When Ag5Ba2S6Tb (C2/m) is calculated with r2SCAN (remark: 4f levels left out), the energy above the hull (EAH) is 0.0 meV/atom and the crystal density is 5.93 g cm⁻³. We ran r2SCAN on Y2Sc5Ni3 (Cmc21) and found that its average Bader volume of Y is 18.9 Å3, its average Bader volume of Sc is 16.6 Å3 and its average Bader volume of Ni is 31.1 Å3. When BiCoO6Rh (P312) is calculated with r2SCAN+U, the ε′(633 nm) is 0.50 and the ε2 at 633 nm is 4.0. When LaRuSn (Pnma) is calculated with r2SCAN, the La 5d orbital occupancy per atom is 2.3, the DOS-weighted average of E − EF over occupied La 5d states is -2.21 eV, the La 4f orbital occupancy per atom is 0.3, the DOS-weighted average of E − EF over occupied La 4f states is -1.53 eV, the Ru 4d orbital occupancy per atom is 7.5 and the DOS-weighted average of E − EF over occupied Ru 4d states is -1.79 eV. We ran r2SCAN+U on Cr2CsNiO8 (P-1) and found that its heat of formation is -1.6 eV per atom. We ran HSE06 on lead replacing germanium or silicon at the interface of Si0.5Ge0.5 grown on (001)-oriented germanium (1.55×10¹⁴ per cm²) (remark: the alloy is an ordered stand-in) and found that its ΔE vs. main interface site (Ge site, Ge interior) is 0.02 eV, its solute energy relative to the main interface site (Ge site, third atomic layer on the Ge side) is 0.01 eV, its dopant energy on the Ge lattice site in the second Ge atomic layer from the interface, relative to the primary interface site is 0.00 eV and its E(Si site, bulk Si0.5Ge0.5) − E(main interface site) is 0.04 eV. When CrCs2F6In (Fm-3m) is calculated with r2SCAN+U, the antiferromagnetic ordering temperature is 1.3 K, the MFA critical temperature Tc is 2.0 K, the Weiss constant θ is -4.8 K and the spin wave (SW) bandwidth WSW is 0.59 meV. When C5Nb2Sc5 (C2/m) is calculated with r2SCAN, the Sc 3d orbital occupancy per atom is 1.8, the Nb 4d orbital occupancy per atom is 4.0, the C 2p orbital occupancy per atom is 3.4 and the DOS-weighted average of E − EF over occupied C 2p states is -2.88 eV. When Ba3Ga2O6 (I4/mmm) is calculated with r2SCAN, the shear modulus G is 49.1 GPa, the elastic modulus is 128 GPa, the Poisson's ratio is 0.30, the crystal density is 6.33 g cm⁻³, the B is 107 GPa and the universal anisotropic index is 1.8. We ran r2SCAN on Ba2CaSr (F-43m) and found that its shear modulus G is 6.7 GPa, its elastic modulus is 16.8 GPa, its Poisson's ratio is 0.25, its crystal density is 2.98 g cm⁻³, its B is 11.1 GPa and its universal anisotropic index is 4.5. We ran diffusion Monte Carlo on cohesion (with LDA's fixed nodes, against r2SCAN) on CaPRbS4 (P2_1/m) and found that its cohesive energy correction ΔE_coh from diffusion quantum Monte Carlo is -0.06 eV per atom. We ran r2SCAN on Ba3Au8Sn3 (C2/m) and found that its N_5d(EF) of Ba in states/(eV·Ba atom) is 0.46, its N_5d(EF) of Au in states/(eV·Au atom) is 0.091, its N_5s(EF) of Sn in states/(eV·Sn atom) is 0.074 and its N_5p(EF) of Sn in states/(eV·Sn atom) is 0.66. When GeK2Te4Zn (I-42m) is calculated with r2SCAN+rVV10, the K-site Vzz is 1.88 ×10²¹ V/m², the (Vxx − Vyy)/Vzz at the K site is 0.15, the K quadrupolar coupling magnitude is 2.73 MHz, the highest nuclear quadrupole resonance frequency of potassium is 1.37 MHz, the Zn-site Vzz is -0.98 ×10²¹ V/m² and the (Vxx − Vyy)/Vzz at the Zn site is 0.00. When electrons in the conduction band of InN4TaZn2 (Pmn2_1) is calculated with HSE06 + SOC, the thermoelectric power at room temperature and a carrier density of 1e+18 cm⁻³ is -415 μV/K, the thermoelectric power at room temperature and a carrier density of 1e+19 cm⁻³ is -223 μV/K and the thermoelectric power at room temperature and a carrier density of 1e+20 cm⁻³ is -73 μV/K. We ran r2SCAN on BBaCuNdO5 (P4bm) and found that its u_rms of Ba along c at 298 K is 0.090 Å, its √⟨u_⊥c²⟩ of Ba at 298 K is 0.081 Å, its u_rms of Nd along c at 298 K is 0.069 Å, its √⟨u_⊥c²⟩ of Nd at 298 K is 0.063 Å, its u_rms of Cu along c at 298 K is 0.086 Å and its √⟨u_⊥c²⟩ of Cu at 298 K is 0.061 Å. When BiLa3O4Se3 (Amm2) is calculated with r2SCAN, the hole effective mass along b is 0.48 mₑ, the hole mass along the a-axis is 1.3 mₑ and the mh* (∥ c) is 7.8 mₑ.